Calculated properties

Within r2SCAN+rVV10, C4H12F3FeN2O4S (space group P-1) is found to have a 2p orbital population per N atom (occupied states) of 3.6, an occupied N 2p band centre relative to the VBM of -7.00 eV, a 1s orbital population per H atom (occupied states) of 0.6, an occupied H 1s band centre relative to the VBM of -5.57 eV, a 3d orbital population per Fe atom (occupied states) of 5.6 and an occupied Fe 3d band centre relative to the VBM of -4.11 eV.
Within r²SCAN, NaAgAs2O6 (space group C2/c) is found to have a 4d orbital population per Ag atom (occupied states) of 9.9, an occupied Ag 4d band centre relative to the VBM of -1.33 eV, a 4s orbital population per As atom (occupied states) of 0.5, an occupied As 4s band centre relative to the VBM of -9.90 eV, a 4p orbital population per As atom (occupied states) of 1.2 and an occupied As 4p band centre relative to the VBM of -6.03 eV.